HfSiO4 (P21/m)
functional: PBE
unit cell volume: 131.6 Å³
number of formula units Z: 2

Sc₄IrNi₂Zn (R-3m)
functional: r²SCAN
unit cell volume (hexagonal axes): 399.7 Å³
number of atoms in the cell: 24
volume per atom: 16.66 Å³

Y₂BiNbO₇ (Imma)
functional: MACE-MPA-0 (machine-learned potential)
unit cell volume (Z = 4): 629.4 Å³

ScInAlN₃ (P3m1)
functional: r²SCAN
unit cell volume (6 atoms): 64.57 Å³

Ni2VGa (Fm-3m)
functional: r²SCANh
unit cell volume: 189.3 Å³
number of formula units Z: 4
volume per atom: 11.83 Å³

SrLaCrO₄ (I4mm)
functional: r²SCAN+U
unit cell volume: 186.1 Å³
number of formula units Z: 2

Li₅Cr₃O₈ (F222)
functional: r²SCAN+U
unit cell volume: 535.0 Å³
number of atoms in the cell: 64

calcium phosphide (P-3m1)
functional: r²SCAN
unit cell volume: 132.6 Å³
number of formula units Z: 1

Sc₃VRu₄ (R-3m)
functional: r²SCAN
unit cell volume (hexagonal axes, 24 atoms): 372.6 Å³

Ti₂SnGeO₈ (P-1)
functional: MACE-MPA-0 (machine-learned potential)
unit cell volume: 130.8 Å³
number of formula units Z: 1

L12 titanium trialuminide (Pm-3m)
functional: optB88-vdW
unit cell volume: 64.09 Å³
number of atoms in the cell: 4

Ni₂F₅ (C2/c)
functional: r²SCAN+U
unit cell volume: 312.5 Å³
number of atoms in the cell: 28

Zr₂GaBi (Amm2)
functional: PBEsol
unit cell volume (Z = 2): 171.6 Å³

InBNP (Cm)
functional: PBEsol
unit cell volume: 212.2 Å³
number of atoms in the cell: 16
volume per atom: 13.26 Å³

GdDyS₂Br₂ (Pmm2)
functional: r²SCAN+rVV10
unit cell volume: 175.7 Å³
number of formula units Z: 1

aluminum antimonate (C2/m)
functional: r²SCAN
unit cell volume (Z = 4): 282.0 Å³
volume per atom: 11.75 Å³